Formula & Symmetry & Functional & Result \\
\hline
potassium gallium disulfide (KGaS2) & C2/c, #15 & r2SCAN & energy above the convex hull 0.0 meV per atom; cohesive energy Ec 3.64 eV per atom; ρ_calc 2.88 g/cm3 \\
LiSrPuSe3 & P21/m, #11 & r²SCAN+rVV10 & energy above the convex hull 49 meV per atom; cohesive energy Ec 4.47 eV per atom; ρ_calc 5.97 g/cm3; ΔEf with SOC -1.895 eV per atom \\
Ca3Fe2(SeO3)6 & R-3c & r²SCAN+U & energy above the convex hull 0.0 meV per atom; ρ_calc 4.00 g/cm3 \\
CsBiP2S6 & P21, #4 & r²SCAN+rVV10 & energy above the convex hull 0.0 meV per atom; cohesive energy Ec 3.54 eV per atom; ρ_calc 3.76 g/cm3; ΔEf with SOC -0.619 eV per atom \\